DFT results

DFT (PBEsol) run on GaCu₂Ti (space group P4/mmm) finished: bare c-axis plasma frequency ω_p,c = 6.112 eV, direction-averaged ρλ = 7.397 10⁻¹⁶ Ω m², basal-plane resistivity scaling figure of merit (ρ_0λ) = 9.545 10⁻¹⁶ Ω m², ρλ product along [001] = 5.100 10⁻¹⁶ Ω m², ΔE relative to Fm-3m = 96.33 meV/atom, ν_VRH = 0.347
DFT (PBEsol) run on RhPtAl2 (space group P4/mmm) finished: bare c-axis plasma frequency ω_p,c = 9.032 eV, direction-averaged ρλ = 11.38 10⁻¹⁶ Ω m², basal-plane resistivity scaling figure of merit (ρ_0λ) = 18.96 10⁻¹⁶ Ω m², ρλ product along [001] = 6.324 10⁻¹⁶ Ω m², ν_VRH = 0.316, longitudinal sound speed in the polycrystalline material = 5.531 km s⁻¹
optB88-vdW run on TaZn (space group P4/mmm) (remark: doubtful) finished: bare c-axis plasma frequency ω_p,c = 3.619 eV